DFT results

Within DFT-r2SCAN, HO2V (Pmn21) is found to have a spin polarisation of a current along its best direction of 0.0 %, a largest altermagnetic splitting of 0.00 eV, a mean altermagnetic splitting of 0.000 eV and a lead of the best altermagnetic order over the best other of -87.8 meV per magnetic atom.

AsCoMn (Pnma) was studied in DFT-r2SCAN, where its spin polarisation of a current along its best direction equals 0.0 %, its largest altermagnetic splitting equals 0.00 eV, its mean altermagnetic splitting equals 0.000 eV and its lead of the best altermagnetic order over the best other equals -31.3 meV per magnetic atom.

Within r²SCAN+rVV10, CuFe2S4V (Fmm2) is found to have a spin polarisation of a current along its best direction of 0.0 %, a largest altermagnetic splitting of 0.00 eV, a mean altermagnetic splitting of 0.000 eV and a lead of the best altermagnetic order over the best other of -7.9 meV per magnetic atom.

CeMn2Ni3 (Cmmm) was studied in DFT-r2SCAN, where its spin polarisation of a current along its best direction equals 0.0 %, its largest altermagnetic splitting equals 0.00 eV and its mean altermagnetic splitting equals 0.000 eV.

Within r²SCAN+U, CoMnNd2O6 (P21/m) is found to have a spin polarisation of a current along its best direction of 0.0 %, a largest altermagnetic splitting of 0.00 eV, a mean altermagnetic splitting of 0.000 eV and a lead of the best altermagnetic order over the best other of -7.7 meV per magnetic atom.

FeNiO6Y2 (P21/c) was studied in r²SCAN+U, where its spin polarisation of a current along its best direction equals 0.0 %, its largest altermagnetic splitting equals 0.00 eV, its mean altermagnetic splitting equals 0.000 eV and its lead of the best altermagnetic order over the best other equals -15.0 meV per magnetic atom.

Within r²SCAN+rVV10, Cl2ORh (P42/mcm) is found to have a spin polarisation of a current along its best direction of 99 %, a largest altermagnetic splitting of 0.89 eV, a mean altermagnetic splitting of 0.182 eV and a lead of the best altermagnetic order over the best other of 0.0 meV per magnetic atom.

Cr2O5 (C2/c) was studied in r²SCAN+U, where its spin polarisation of a current along its best direction equals 0.0 %, its largest altermagnetic splitting equals 0.00 eV, its mean altermagnetic splitting equals 0.000 eV and its lead of the best altermagnetic order over the best other equals -333.5 meV per magnetic atom.

Within DFT-r2SCAN, CsFeH6K2 (I4/mmm) is found to have a spin polarisation of a current along its best direction of 0.0 %, a largest altermagnetic splitting of 0.00 eV and a mean altermagnetic splitting of 0.000 eV.

AgCuF4 (P21/c) was studied in DFT-r2SCAN, where its spin polarisation of a current along its best direction equals 0.0 %, its largest altermagnetic splitting equals 0.00 eV, its mean altermagnetic splitting equals 0.000 eV and its lead of the best altermagnetic order over the best other equals -6.7 meV per magnetic atom.

MnFeF6 (P-1) was studied in r²SCAN+U, where its spin polarisation of a current along its best direction equals 0.0 %, its largest altermagnetic splitting equals 0.00 eV and its mean altermagnetic splitting equals 0.000 eV.

FFe4O9PSi (P2/m) was studied in r²SCAN+U, where its spin polarisation of a current along its best direction equals 0.0 %, its largest altermagnetic splitting equals 0.00 eV and its mean altermagnetic splitting equals 0.000 eV.

Within r²SCAN+U, Li2CrCl4 (Fdd2) is found to have a spin polarisation of a current along its best direction of 0.0 %, a largest altermagnetic splitting of 0.00 eV, a mean altermagnetic splitting of 0.000 eV and a lead of the best altermagnetic order over the best other of -5.4 meV per magnetic atom.

CrPSe3 (Cmc21) was studied in DFT-r2SCAN, where its spin polarisation of a current along its best direction equals 0.0 %, its largest altermagnetic splitting equals 0.00 eV, its mean altermagnetic splitting equals 0.000 eV and its lead of the best altermagnetic order over the best other equals -1.6 meV per magnetic atom.

2H-BaMnO3 (P63/mmc) was studied in r²SCAN+U, where its spin polarisation of a current along its best direction equals 0.0 %, its largest altermagnetic splitting equals 0.00 eV, its mean altermagnetic splitting equals 0.000 eV and its lead of the best altermagnetic order over the best other equals -1.3 meV per magnetic atom.

Cl2Cu3O4Sr2 (I4/mmm) was studied in DFT-r2SCAN, where its spin polarisation of a current along its best direction equals 0.0 %, its largest altermagnetic splitting equals 0.00 eV and its mean altermagnetic splitting equals 0.000 eV.